Computed values

formula, symmetry, theory, remark, total spin moment [μB/formula unit]
tetragonal InPd5Mn2, "P4/mmm, #123", DFT (r2SCAN), -, 0.21
cubic VHf3Co4, "Im-3m, #229", PBEsol+SOC, another spin order may be lower, 5.02
rhombohedral Sr6CaZrB6O18, "R-3, #148", DFT (r2SCAN), -, 0.00
hexagonal CuSr3AsTe2, "P6_3/mmc, #194", r2SCAN+rVV10, -, 0.00
monoclinic Sn2Rb2O3, "C2/m, #12", DFT (r2SCAN), -, 0.00
monoclinic ZnCu3O4, "Pm, #6", DFT (r2SCAN), -, 0.00
orthorhombic NbCr3Ta2C6, "Pmmm, #47", DFT (LDA), another spin order may be lower, 5.34
hexagonal Ca3SrLi2, "P6/mmm, #191", DFT (r2SCAN), -, 0.00
orthorhombic Cr2ZrHf2Si3, "Cmcm, #63", DFT (PBE), -, 0.00
FeVSbO6, P42nm, r2SCAN+U+rVV10, -, 0.00
tetragonal MnZr10Sb5, "I422, #97", DFT (r2SCAN), -, 0.00
tetragonal Al2Pt5Y, "I4/mmm, #139", DFT (r2SCAN), -, 0.00
hexagonal SnIrGdH2, "P6_3/mmc, #194", DFT (r2SCAN), the magnetic order is undecided, 7.34
cubic PbCdBa2, "Fm-3m, #225", DFT (r2SCAN), -, 0.00
rhombohedral Ag4EuSb2, "R-3m, #166", DFT (r2SCAN), -, 6.94
TaCo4Al3, I4/mmm, r2SCAN+rVV10, -, 2.25